Simulation summary

r2SCAN gives PdAsS [Pmn21] a unscreened plasma energy of free electrons of 4.01 eV, a least unscreened plasma energy over polarisations of 3.67 eV, a lowest plasmon of 19.44 eV, a sunlight absorbed by an opaque piece of 51 %, a daylight through a 10 nm film of 28 % and a width of hyperbolic range of 0.00 eV.